{"formula": "orthorhombic CsBaTa3Ru8In2Sn5", "sg": "Pmmm", "xc": "r2SCAN+rVV10", "remark": "the magnetic order is undecided", "maximum on-site magnetic moment [Bohr magnetons]": 0.06, "spontaneous magnetization [T]": 0.01, "abs(P(EF)) [%]": 6}
{"formula": "Ba2Pd6PtGe", "sg": "C2/m", "xc": "DFT (r2SCAN)", "Vzz(Ba) [×10²¹ V/m²]": 2.15, "modulus of the barium nuclear quadrupole coupling e²Qq/h [MHz]": 12.3, "highest zero-field quadrupole resonance frequency of the Ba nuclei [MHz]": 6.20, "Vzz(Ge) [×10²¹ V/m²]": -13.7, "EFG asymmetry parameter η at the Ge site": 0.08}
{"formula": "rhombohedral Ba3CdIrO6 (barium cadmium iridium oxide)", "sg": "R-3c", "xc": "DFT (r2SCAN)", "Vzz(O) [×10²¹ V/m²]": 7.50, "EFG asymmetry parameter η at the O site": 0.80, "modulus of the oxygen nuclear quadrupole coupling e²Qq/h [MHz]": 4.64, "highest zero-field quadrupole resonance frequency of the O nuclei [MHz]": 1.27}
{"formula": "Mg6Te5Se", "sg": "C2/m", "case": "-2.4% uniaxial strain along [010]", "xc": "WC", "remark": "doubtful", "average electron effective mass [m_0]": 0.21}
{"formula": "hexagonal NaLa2(CO3)3F", "sg": "P-6m2", "xc": "DFT (r2SCAN)", "electron effective mass for density of states calculations [m_0]": 3.7, "conduction-band effective DOS at 300 K [cm⁻³]": 1.8e+20, "energy separation to the next conduction band [eV]": 0.19, "effective mass of holes [m_0]": 2.1, "density of states effective mass of holes [m_0]": 3.5, "NV (300 K) [cm⁻³]": 1.7e+20}
{"formula": "CaFI/MoO3 bilayer", "xc": "r2SCAN+rVV10 with HSE06 band edges", "remark": "unreliable, as it has next to no gap", "conduction band offset ΔEc (positive if lower in the bottom layer) [eV]": 4.42}
{"formula": "monoclinic Pr2Br5 (praseodymium bromide)", "sg": "P21/m", "xc": "r2SCAN+rVV10", "distance between the nearest praseodymium and bromine atoms [Å]": 2.98}
{"formula": "amorphous O0.5714In0.1429Ga0.1429Zn0.1429", "case": "tungsten substituting for gallium", "xc": "hybrid DFT (HSE06)", "remark": "this method missed its lab check; a learned potential made the glass", "spread (1σ) across sites of the vertical defect level above Ev for charge +2 to +3 [eV]": 0.15}
{"formula": "Rh4Co", "sg": "I4/m", "xc": "MACE-MPA-0 (machine-learned potential)", "B0 [GPa]": 266}
{"formula": "orthorhombic Ti3TaO3N", "sg": "Amm2", "case": "(210)-oriented surface", "xc": "DFT (r2SCAN)", "work function φ [eV]": 3.63}
{"formula": "tetragonal Ti4CoCu8Al3 intermetallic", "sg": "P4/mmm", "case": "-1.6% biaxial strain parallel to (001)", "xc": "PBEsol+DMFT", "maximum dynamically screened moment of a d shell in the paramagnetic state [Bohr magnetons]": 0.956, "largest instantaneous d-shell moment m_inst [Bohr magnetons]": 1.695, "QP mass enhancement": 1.638}
{"formula": "Zr3Cu9Al2", "sg": "Immm", "xc": "DFT (r2SCAN)", "electronic density of states at the Fermi level N(EF) [per eV per atom]": 0.63}
{"formula": "triclinic BaSrB2Se5", "sg": "P1", "case": "cell parameters taken from BaSrB2S5", "xc": "DFT (r2SCAN)", "⟨dNN⟩ [Å]": 2.171, "average Se-site bond length (first coordination sphere) [Å]": 1.939}
{"formula": "orthorhombic Cu2HgSiS4", "sg": "Pmn21", "case": "silicon on the copper site, defect formation energy minimized over growth conditions", "xc": "r2SCAN with HSE06 band edges", "remark": "further charges may be stable", "E_f(q = +3, EF = E_VBM) [eV]": 0.73, "E_f(q = +2, EF = E_VBM) [eV]": 1.87, "E_f(q = +1, EF = E_VBM) [eV]": 1.85}
{"formula": "Rb10Au4O3", "sg": "I4/mmm", "xc": "DFT (r2SCAN)", "number of electrons in occupied 4p states per Rb atom": 6.0, "normalized first moment of the occupied Rb 4p projected density of states about the VBM [eV]": -11.71, "number of electrons in occupied 5d states per Au atom": 10, "normalized first moment of the occupied Au 5d projected density of states about the VBM [eV]": -3.54, "number of electrons in occupied 2p states per O atom": 5.4, "normalized first moment of the occupied O 2p projected density of states about the VBM [eV]": -0.53}
{"formula": "K3NiNp2O9", "sg": "P-3m1", "xc": "r2SCAN+U", "calculated band gap including spin-orbit coupling [eV]": 0.00}
{"formula": "cubic CaF2 (calcium fluoride)", "sg": "Fm-3m", "case": "ε = +1% along [111], all other strain components zero", "xc": "mBJ", "directionally averaged hole effective mass (harmonic mean) [m_0]": 2.432}
{"formula": "tetragonal Zr5Ga intermetallic", "sg": "P4/mmm", "xc": "DFT (r2SCAN)", "ΔHf [eV atom⁻¹]": -0.16}
{"formula": "GaHfNbO6", "sg": "Pna21", "xc": "hybrid DFT (HSE06)", "ΔHf [eV atom⁻¹]": -2.81}
{"formula": "hexagonal Sr2PdGa3 intermetallic", "sg": "P-6m2", "xc": "DFT (r2SCAN)", "ΔHf [eV atom⁻¹]": -0.63}
{"formula": "orthorhombic SrPdAg2In intermetallic", "sg": "Imm2", "xc": "DFT (r2SCAN)", "ΔHf [eV atom⁻¹]": -0.37}
{"formula": "orthorhombic K2PrBr5 (potassium praseodymium bromide)", "sg": "Pnma", "case": "temperature: 300 K", "xc": "r2SCAN+rVV10", "phonon frequency below which 50% of the heat is carried for a grain size of 100 nm [cm^-1]": 28, "phonon frequency below which 90% of the heat is carried for a grain size of 100 nm [cm^-1]": 96}
{"formula": "C7H8S", "sg": "P21", "case": "+3.6% biaxial strain in the (010) plane", "xc": "r2SCAN+D3(BJ)", "directionally averaged hole effective mass (harmonic mean) [m_0]": 5.256, "E(ε) − E(0) [meV per atom]": 0.543, "mean in-plane normal stress in the tension-positive convention [GPa]": 0.201}
{"formula": "ZrMg2Ga", "sg": "I4/mmm", "xc": "PET-OMAD-S (machine-learned potential)", "remark": "without LO-TO splitting", "highest optical phonon frequency at Γ [cm^-1]": 301}